Computed values

Calculations on MoSi<sub>2</sub>(001) with a Nb(110) overlayer with r2SCAN+rVV10 yield a work of separation of 4.40 J/m2, a shortest interatomic distance across the interface of 2.41 Å and a work function difference (Nb minus MoSi<sub>2</sub>) of 0.105 eV.

Calculations on Mn<sub>6</sub>FeIr (P4/mmm, #123) with r²SCAN yield a Mn–Fe nearest-neighbor distance of 2.66 Å, a Mn–Ir nearest-neighbor distance of 2.66 Å and a d<sub>NN</sub>(Mn–Mn) of 2.66 Å.